Simulation summary

double perovskite K₂NaGaF₆ by r2SCAN → magnetic moment 0.00 μB per formula unit
FeCoPdCu [Pmmm] by BLYP (remark: another spin order may be lower) → magnetic moment 4.79 μB per formula unit
Heusler Co₂TiSn by r²SCANh → total magnetic moment 2.0 μB per formula unit
Rb2KFeF6 [P21/c] by r²SCAN+U (remark: the magnetic order is undecided) → total magnetic moment 5.0 μB per formula unit
Zr₂FeIn [P4/mmm] by PBEsol+SOC → magnetic moment per formula unit 0.69 μB
Mg₂Ni₃Si [P4₁32] by r2SCAN → total spin moment 0.00 μB/formula unit
NdPa₄O₁₀ [R3̄m] by r2SCAN (remark: 4f moments left out; the magnetic order is undecided) → net magnetic moment 3.0 μB/formula unit
BaTe3 [P-421m] by r²SCAN+rVV10 → magnetic moment 0.00 μB/formula unit
RaBa(O₂)₂ [P2₁/m] by r²SCAN+rVV10 → magnetic moment 0.00 μB per formula unit
NbMo2Fe9 [R-3m] by r2SCAN → magnetic moment 21.32 μB per formula unit
FeNbS₄ [Cmmm] by PBE → net magnetic moment 0.00 μB per formula unit
KTl₃PbS₃ [Cc] by r2SCAN → net moment 0.00 μB/formula unit
GdAuAl3 [I4mm] by PW91 (remark: other calculations of this phase find no net moment) → magnetic moment 7.00 μB per formula unit
LiMnPO4 [Pnma] by r²SCAN+U → net magnetic moment 0.00 μB/formula unit
Hg₂CoMoO₆ [P1] by r²SCAN+U → total spin moment 0.00 μB per formula unit
Hf3VCN3 [I4mm] by r2SCAN (remark: not the ground state) → magnetic moment 2.28 μB/formula unit